DFT results

rev-vdW-DF2 run on ScFeCl6 in R3, rhombohedral, free-standing 2D crystal, N = 2 layers finished: cleavage energy = 0.2 J/m²
PET-MAD-S 1.6+D3(BJ) (machine-learned potential) run on Janus SnSSe in P3m1, sheet, 1 layer finished: cleavage energy = 0.3 J/m²